Computed values

[r2SCAN] ScCoSn in Pnma: unit cell volume = 209.4 Å³, number of atoms in the cell = 12, volume per atom = 17.45 Å³